crystal  space group  functional  net moment without the 4f moments of Pm [μB per formula unit]  magnetisation without the 4f moments of Pm [T]
Pm$_{2}$CeRb$_{3}$Se$_{6}$  C2/m  r2SCAN+rVV10  1  0.030